DFT-r2SCAN run on Al₃BP₄ (space group P4̄3m, #215) finished: bulk modulus K = 102 GPa
DFT-r2SCAN run on omeiite (OsAs2) (space group Pnnm), (101) surface, ending in As over Os, from the bulk band edges finished: surface electron affinity χ = 4.2 eV
DFT-HSE06 run on Ir2Ta (space group Pnma) finished: volume per atom = 15 Å³/atom
SCAN run on Al₂NP (space group Pmma, #51) (remark: doubtful: it includes the strain energy of another functional's geometry) finished: E_f = -0.8 eV/atom